Computed values

[r2SCAN+rVV10] monoclinic RbLuNiS3 (space group P2_1/m): splitting between the top valence band and the next same-spin band = 0.19 eV
[r2SCAN+rVV10] monoclinic Ag2MgCl6 (space group P2_1/c): splitting between the top valence band and the next same-spin band = 0.00 eV
[r2SCAN+U] CsFeP2O7 (space group P21/c): splitting between the top valence band and the next same-spin band = 0.00 eV
[r2SCAN meta-GGA] hexagonal Nd3FeGaS7 (space group P6_3): splitting between the top valence band and the next same-spin band = 0.81 eV
[r2SCAN meta-GGA] monoclinic Rb2K3RuO6 (space group C2/m): splitting between the top valence band and the next same-spin band = 0.55 eV
[r2SCAN+rVV10] monoclinic C7H7CoNO6 (space group C2/c): splitting between the top valence band and the next same-spin band = 0.04 eV
[r2SCAN meta-GGA] monoclinic BaCrTeO6 (space group C2): splitting between the top valence band and the next same-spin band = 0.20 eV
[r2SCAN meta-GGA] BaCuPo2O7 (space group Ama2): splitting between the top valence band and the next same-spin band = 0.00 eV
[r2SCAN meta-GGA] Na2MnGaS4 (space group I-4): splitting between the top valence band and the next same-spin band = 0.08 eV
[r2SCAN meta-GGA] monoclinic CuP3O9 (space group Cc): splitting between the top valence band and the next same-spin band = 0.05 eV, energy spacing ΔE between the α- and β-spin valence-band tops = 0.08 eV
[r2SCAN meta-GGA] cubic Cr4GeS8 (space group F-43m): splitting between the top valence band and the next same-spin band = 0.00 eV
[r2SCAN+U] BaCuFeF7 (space group C2): splitting between the top valence band and the next same-spin band = 0.00 eV
[r2SCAN meta-GGA] monoclinic CuHgPO4 (space group C2/m): splitting between the top valence band and the next same-spin band = 0.07 eV
[r2SCAN meta-GGA] trigonal SrGeIrO6 (space group P-31c): splitting between the top valence band and the next same-spin band = 0.00 eV
[r2SCAN+U+rVV10] TlPbCrCl6 (space group P312): splitting between the top valence band and the next same-spin band = 0.15 eV
[r2SCAN+U] monoclinic CaBiCoO5 (space group P2_1/c): splitting between the top valence band and the next same-spin band = 0.16 eV
[r2SCAN+U] triclinic SrCo2(PO4)2 (space group P-1): splitting between the top valence band and the next same-spin band = 0.05 eV, energy spacing ΔE between the α- and β-spin valence-band tops = 0.20 eV
[r2SCAN+rVV10] rhombohedral Cs3Sm3NpS8 (space group R-3m): splitting between the top valence band and the next same-spin band = 0.03 eV
[r2SCAN+rVV10] triclinic OsCl2F3 (space group P-1): splitting between the top valence band and the next same-spin band = 0.04 eV
[r2SCAN meta-GGA] monoclinic Ag2CuPtO4 (space group P2/m): splitting between the top valence band and the next same-spin band = 0.00 eV
[r2SCAN+U+rVV10] monoclinic NiTc2O8 (space group C2/m): splitting between the top valence band and the next same-spin band = 0.01 eV
[r2SCAN meta-GGA] Ba2CuTeO6 (space group I4/mmm): splitting between the top valence band and the next same-spin band = 0.03 eV
[r2SCAN+rVV10] monoclinic C2H7CuNO6P2 (space group P2_1/c): splitting between the top valence band and the next same-spin band = 0.00 eV
[r2SCAN+rVV10] Tb7PtI12 (space group R-3): splitting between the top valence band and the next same-spin band = 0.21 eV